Computed values

Q: What does r2SCAN+U give for orthorhombic CdCuMg14O16 (Pmmm)?
A: The density ρ is 4.17 g/cm^3 and the energy relative to competing phases is 37 meV atom⁻¹.

Task: estimate the r2SCAN+rVV10 result for hexagonal mercury(II) selenide (P6_3/m).
Answer: density ρ 6.71 g/cm^3
In experiments on HgSe (F-43m), the density is 8.26 g/cm³ (298 K).

Task: estimate the r2SCAN+rVV10 result for orthorhombic S2Si4Te (Pmn2_1).
Answer: density ρ 3.05 g/cm^3, energy relative to competing phases 103 meV atom⁻¹ and cohesive energy 4.23 eV atom⁻¹

Task: estimate the r2SCAN+rVV10 result for a-Te0.5S0.35Si0.1As0.05 (remark: a learned potential made the glass; the alloy has partly unmixed).
Answer: density ρ 4.24 g/cm^3